formula & symmetry & method & mass that the first step takes up as H2 [%] \\
\hline
Zr$_{5}$GeSb$_{3}$ & P6$_{3}$/mcm & r2SCAN & 0.53 \\